Computed values

Task: estimate the r²SCAN result for YNi8In3 (R3m).
Answer: width of the hyperbolic frequency range 0.00 eV and average interband dielectric loss factor ε″ over the 800–2500 nm band 55

Q: What does GFN1-xTB (tight binding) give for Ti2V3C4 (C2/m) (at 12 GPa)?
A: The atomic volume is 9.2 Å³/atom.

Q: What does r2SCAN with hybrid band edges give for a GaO1.09N0.27/GaN gate stack (remark: a learned potential made the glass; this method failed a lab check: barrier for electrons)?
A: The conduction band step from GaN to GaO1.09N0.27 is 0.178 eV.

Q: What does HSE06 give for zinc(II) oxide(21-30) surface (#186) (ZnO (out of Zn3O3) termination above Zn2O2 (out of Zn3O3) and Zn2O2, from the bulk band edges)?
A: The surface electron affinity χ is 4.48 eV.
In the lab, ZnO (wurtzite, P63mc) shows a surface electron affinity of 4.35 eV.

Q: What does r²SCAN give for Al9Pt2Sr (#141)?
A: The absorptive part of the interband relative permittivity at 3 eV is 17 and the absorptive part of the interband relative permittivity at 5 eV is 5.9.

Q: What does r²SCAN give for LiAuAl (P63/mmc)?
A: The Drude plasma frequency is 7.29 eV, the √⟨v_F²⟩ is 10.9 ×10⁵ m/s, the interconnect figure of merit ρλ is 10.4 ×10⁻¹⁶ Ω m², the minimum plasma frequency is 7.20 eV, the maximum plasma energy ħω_p is 7.45 eV and the resistivity scaling figure of merit ρλ for the best axis is 10.3 ×10⁻¹⁶ Ω m².

Q: What does r²SCAN give for Zn2KRb2F7 (#139)?
A: The DOS effective mass m_d* of the conduction band is 0.49 mₑ, the effective DOS N_c (T = 300 K) is 8.5e+18 per cm³, the E_CB2 − E_CB1 is 1.49 eV, the valence-band hole effective mass is 2.1 mₑ, the m*_DOS,h is 6.6 mₑ and the effective density of states at the valence band edge at 300 K is 4.3e+20 per cm³.

Q: What does HSE06 give for Rb2Sn2SbAs (P3m1)?
A: The calculated min. direct gap is 0.58 eV, the bandgap calculated with spin–orbit coupling (SOC) is 0.40 eV and the calculated lowest direct bandgap including spin-orbit interaction is 0.46 eV.

Q: What does vdW-DF-C09 give for Pt8Fe (#139)?
A: The magnetization M is 0.55 μ_B/atom.

Task: estimate the r2SCAN+rVV10 result for PaY2Li2Se6 (#12).
Answer: avg. Bader charge (Li) 0.91 e, avg. Bader charge (Y) 1.95 e, avg. Bader charge (Pa) 2.10 e and avg. Bader charge (Se) -1.30 e

Task: estimate the r2SCAN+rVV10 result for Ba3Cs2I8 (#12).
Answer: ΔE_hull 106 meV/atom, cohesion energy 3.44 eV per atom, density 3.68 g/cc and formation energy with SOC -1.900 eV per atom

Task: estimate the HSE06 result for Zr2Cd3 (P4/nmm).
Answer: lowest zone-centre optic mode frequency (negative when imaginary) 42.54 cm⁻¹

Q: What does HSE06 give for SnU (#194)?
A: The magnetization M is 1.59 μ_B/atom.

Q: What does r2SCAN+rVV10 with HSE06 band edges give for a film of BaPd(010) on NiSi3P4(101) (remark: this method failed a lab check: a barrier's change between two metals on one substrate)?
A: The barrier height Φ_Bn is 0.59 eV and the barrier height Φ_Bp is 0.32 eV.

Task: estimate the r²SCAN result for HoSeF (#62).
Answer: energy offset between the first and second valence bands 0.00 eV

Q: What does r²SCAN give for RhCo2Mo (#63)?
A: The magnetization M is 0.00 μ_B/atom.

Task: estimate the r2SCAN + spin-orbit coupling result for electron carriers in V2Nb2BaO11 (#166).
Answer: absolute Seebeck coefficient S(T = 600 K) at doping level N = 1e+18 cm⁻³ -661 μV/K, absolute Seebeck coefficient S(T = 600 K) at doping level N = 1e+19 cm⁻³ -464 μV/K, absolute Seebeck coefficient S(T = 600 K) at doping level N = 1e+20 cm⁻³ -277 μV/K and absolute Seebeck coefficient S(T = 600 K) at doping level N = 1e+21 cm⁻³ -130 μV/K

Q: What does HSE06 give for a Zr-on-Sc substitution (Zr_Sc) in ScSb3Te6 (#166) (remark: further charges may be stable)?
A: The charge-state transition level (+/0) referenced to the VBM is 0.83 eV and the donor ionization energy (+/0) is 0.20 eV.

Q: What does r2SCAN+U give for MnBaCsO4 (#62)?
A: The DOS effective mass m_d* of the conduction band is 4.7 mₑ, the effective DOS N_c (T = 300 K) is 2.5e+20 per cm³, the separation between the lowest conduction band and the next one of the same spin is 0.00 eV, the separation between E_c↑ and E_c↓ is 0.84 eV, the valence-band hole effective mass is 6.7 mₑ and the m*_DOS,h is 7.3 mₑ.

Q: What does PBEsol give for V2NbTaSe6 (#146)?
A: The atomic volume is 19.5 Å³/atom.

Task: estimate the r²SCAN result for TiZr2HfO8 (#111) (+1% biaxial strain in the (100) plane).
Answer: c 5.113 Å, density 6.762 g/cc, average nearest-neighbour interatomic distance 1.998 Å, d_min(Zr–first shell) 2.088 Å, largest Zr–ligand distance in the first coordination shell 2.374 Å and strain component in the direction normal to (100) -0.712 %

Task: estimate the r2SCAN+rVV10 with HSE06 band edges result for interstitial In (In_i) in In2Ca3As4 (#58).
Answer: number of singly occupied orbitals in the +3 charge state 0.00, number of singly occupied orbitals in the +2 charge state 1 and number of singly occupied orbitals in the +1 charge state 0.00

Q: What does PET-OMAD-S (machine-learned potential) give for Al4Ga2Ba (#65) (remark: without LO-TO splitting)?
A: The maximum zone-center phonon frequency (no LO-TO splitting) is 282 cm⁻¹.

Q: What does r²SCAN give for ZnB4O7 (Cmcm) (at 300 K)?
A: The median phonon MFP for thermal transport is 130 nm, the κ-weighted median phonon speed is 5.3 km s⁻¹ and the median lifetime of the phonons responsible for heat conduction is 20 ps.

Task: estimate the HSE06 result for La3SbBi2 (#164) (remark: without LO-TO splitting).
Answer: maximum zone-center phonon frequency (no LO-TO splitting) 148 cm⁻¹

Q: What does r2SCAN+rVV10 give for Tb3Sb2Te (#15)?
A: The compression modulus is 68 GPa.

Q: What does r²SCAN give for a neutral S monovacancy (V_S) in ZnMgSeS (#160) (S-rich)?
A: The energy of formation is 4.33 eV.

Q: What does r²SCAN give for AlOs6Sc4Si (#164) (remark: the magnetic order is undecided)?
A: The maximum atomic magnetic moment μ_max is 0.41 μ_B, the magnetic polarization J is 0.15 T, the unsigned degree of spin polarisation at E_F is 40 % and the FM stabilisation energy against the most favourable competing order is 1 meV per magnetic atom.

Task: estimate the r²SCAN result for Ga2Pd3Ba2 (#12).
Answer: calculated E_gap 0.00 eV

Task: estimate the r2SCAN+rVV10 result for magnesium gallium selenide(103) surface (#82).
Answer: surface energy per unit area 0.67 J/m²

Task: estimate the PBEsol result for CuBaGe3 (#107) (remark: without LO-TO splitting).
Answer: maximum zone-center phonon frequency (no LO-TO splitting) 206 cm⁻¹

Task: estimate the LC-ωPBE result for zinc-blende InSb (F-43m) (on the r2SCAN+rVV10 structure).
Answer: calculated E_gap 4.41 eV
In the lab, it shows a band gap of 0.18 eV (cubic, 300 K).